| Compound | Symmetry | Functional | Remark | Result |
|---|---|---|---|---|
| Cu2HgSiSe4 | I-42m | DFT-r2SCAN | - | total magnetic moment 0.00 μB per formula unit |
| FeScAlCrTe6 | Cm | r2SCAN+rVV10 | - | net moment per formula unit 2.77 μB |
| praseodymium scandium antimonide (PrScSb) | I4/mmm, no. 139 | DFT-HSE06 | another spin order may be lower | net magnetic moment 3.85 μB per formula unit |
| La2TbAg | I4/mmm | DFT-PBEsol | another spin order may be lower | total spin moment 6.08 μB per formula unit |